Simulation summary

compound; space group; system; theory; remark; result
Bi2Ge2S5; #62; -; PET-MAD, harmonic, on a structure that the potential relaxed and DFT didn't; -; "ω_upper/ω_lower of the lowest phonon gap (MLIP, 1 if none) 1; zero-point vibrational energy (ZPVE) from a machine-learning interatomic potential 28.9 meV per atom; vibrational entropy at 298 K from a machine-learning potential 337.5 J/(mol K)"
BaZrN2; P4/nmm; temperature: 300; PET-OMAD, anharmonic (SCPH), at 300 K, on a structure that the potential relaxed and DFT didn't; -; "volume at 300 K from SCPH with a machine-learned potential 18.01 Å³/atom; MLP-based SCPH phonon entropy S_ph at 300 K 104.0 J/(mol K)"
PdNb3; #223; -; PBEsol+DMFT; -; Sommerfeld coefficient γ 11.392 mJ/(mol K²)
PtCuSe4; #12; -; r2SCAN+rVV10; -; "E_above_hull 63 meV per atom; cohesive energy per atom 3.74 eV per atom; D(E_F) 0.42 per eV per atom; bare Sommerfeld coefficient 5.94 mJ/(mol K²); volumetric mass density 8.24 g/cm3; formation energy E_f calculated with spin–orbit coupling (SOC) -0.228 eV per atom"
AlGa2Ir2FeZr3; #8; -; r2SCAN; -; "E_above_hull 55 meV per atom; cohesive energy per atom 5.79 eV per atom; D(E_F) 0.26 per eV per atom; bare Sommerfeld coefficient 5.58 mJ/(mol K²); volumetric mass density 9.67 g/cm3; formation energy E_f calculated with spin–orbit coupling (SOC) -0.757 eV per atom"
GaSr6N5; #193; -; r2SCAN; -; "lattice vibrational entropy at 50 K 34 J/(mol K); lattice vibrational entropy at 100 K 113 J/(mol K); lattice vibrational entropy at 200 K 250 J/(mol K); lattice vibrational entropy at 298 K 349 J/(mol K); lattice vibrational entropy at 600 K 544 J/(mol K); lattice vibrational entropy at 1000 K 694 J/(mol K)"
NbZrPbTlO6; #160; element: Zr; harmonic phonons in HSE06 (as a correction to r2SCAN's); -; "first phononic band gap edge ratio ω_top/ω_bottom from HSE06 (1 when there is no gap) 1.03; zero-point vibrational energy calculated with HSE06 53.3 meV per atom; HSE06 vibrational entropy S_vib at 298 K 262 J/(mol K); isochoric phonon heat capacity at 298 K (harmonic, HSE06 hybrid functional) 206 J/(mol K); zirconium phonon band centre (HSE06 hybrid functional) 211 1/cm; ⟨F⟩_Zr (HSE06) 301 N/m"
a-Te71Ge16Ag13; -; -; r2SCAN+rVV10; a learned potential made the glass; "vibrational entropy at 300 K 5.93 k_B per atom; ZPE 17.9 meV per atom"
ThAsO4F; #12; -; r2SCAN; -; "lattice vibrational entropy at 50 K 15.4 J/(mol K); lattice vibrational entropy at 100 K 47.6 J/(mol K); lattice vibrational entropy at 200 K 109.9 J/(mol K); lattice vibrational entropy at 298 K 159.6 J/(mol K); lattice vibrational entropy at 600 K 263.9 J/(mol K); lattice vibrational entropy at 1000 K 347.9 J/(mol K)"
trirutile nickel tantalate (NiTa2O6); -; -; r2SCAN+U; -; "lattice vibrational entropy at 50 K 14.4 J/(mol K); lattice vibrational entropy at 100 K 45.0 J/(mol K); lattice vibrational entropy at 200 K 114.3 J/(mol K); lattice vibrational entropy at 298 K 175.5 J/(mol K); lattice vibrational entropy at 600 K 308.7 J/(mol K); lattice vibrational entropy at 1000 K 417.6 J/(mol K)"
Pd2Mg4Y; #136; -; r2SCAN; -; "E_above_hull 46 meV per atom; cohesive energy per atom 3.23 eV per atom; D(E_F) 0.50 per eV per atom; bare Sommerfeld coefficient 8.19 mJ/(mol K²); volumetric mass density 4.64 g/cm3"
NiFeMo3N; #198; -; r2SCAN; -; "E_above_hull 20 meV per atom; cohesive energy per atom 5.38 eV per atom; D(E_F) 0.49 per eV per atom; bare Sommerfeld coefficient 6.90 mJ/(mol K²); volumetric mass density 9.33 g/cm3"
AlCuPtTi; #216; -; PBEsol; -; "lowest q = 0 optical phonon frequency ν_opt (minus sign if imaginary) 95.40 1/cm; mean linear expansion coefficient α at 300 K 12.08 ppm/K; Grüneisen parameter at 300 K 2.363; C_p at 300 K 95.88 J/(mol K); standard entropy at 298.15 K 139.40 J/(mol K)"
In6PdY; #123; -; r2SCAN; -; "E_above_hull 146 meV per atom; cohesive energy per atom 3.14 eV per atom; D(E_F) 0.30 per eV per atom; bare Sommerfeld coefficient 5.60 mJ/(mol K²); volumetric mass density 7.47 g/cm3"
Pt6FeCr; #123; -; r2SCAN; -; "E_above_hull 0.0 meV per atom; cohesive energy per atom 5.60 eV per atom; D(E_F) 1.07 per eV per atom; bare Sommerfeld coefficient 20.24 mJ/(mol K²); volumetric mass density 17.98 g/cm3; formation energy E_f calculated with spin–orbit coupling (SOC) -0.301 eV per atom"
Zn2Ag4Zr3; #66; -; r2SCAN+rVV10, harmonic, at constant volume; -; lattice specific heat at 298 K in the harmonic approximation (r2SCAN) 215.1 J/(mol K)
VOH3; #39; -; PBEsol+DMFT; -; Sommerfeld coefficient γ 56.95 mJ/(mol K²)
ordered TiGe0.5Si1.5; #123; -; PBEsol+DMFT; -; Sommerfeld coefficient γ 6.162 mJ/(mol K²)
Mg2Ge3O8; #12; -; r2SCAN, harmonic; -; "r2SCAN ratio of the top to the bottom of the first phonon gap (1 if gapless) 1; vibrational zero-point energy at the r²SCAN level 79.5 meV per atom; DFT (r2SCAN) vibrational entropy at T = 298 K 185 J/(mol K)"
InNb2Hf2; #139; -; r2SCAN; -; "E_above_hull 0.0 meV per atom; cohesive energy per atom 5.75 eV per atom; D(E_F) 0.81 per eV per atom; bare Sommerfeld coefficient 9.50 mJ/(mol K²); volumetric mass density 10.77 g/cm3; formation energy E_f calculated with spin–orbit coupling (SOC) -0.156 eV per atom"
Ga5PdY; #123; -; r2SCAN; -; "E_above_hull 25 meV per atom; cohesive energy per atom 3.73 eV per atom; D(E_F) 0.34 per eV per atom; bare Sommerfeld coefficient 5.60 mJ/(mol K²); volumetric mass density 7.02 g/cm3"
CrLaC; #129; -; r2SCAN+rVV10; -; "E_above_hull 58 meV per atom; cohesive energy per atom 5.37 eV per atom; D(E_F) 0.68 per eV per atom; bare Sommerfeld coefficient 4.80 mJ/(mol K²); volumetric mass density 6.39 g/cm3"
PtRhNi; #63; -; r2SCAN; -; "E_above_hull 39 meV per atom; cohesive energy per atom 5.31 eV per atom; D(E_F) 1.06 per eV per atom; bare Sommerfeld coefficient 7.50 mJ/(mol K²); volumetric mass density 14.73 g/cm3; formation energy E_f calculated with spin–orbit coupling (SOC) -0.048 eV per atom"
KSnPS4; P21/c; -; r2SCAN; -; "lattice vibrational entropy at 50 K 41.3 J/(mol K); lattice vibrational entropy at 100 K 97.3 J/(mol K); lattice vibrational entropy at 200 K 182.0 J/(mol K); lattice vibrational entropy at 298 K 240.8 J/(mol K); lattice vibrational entropy at 600 K 354.9 J/(mol K); lattice vibrational entropy at 1000 K 442.4 J/(mol K)"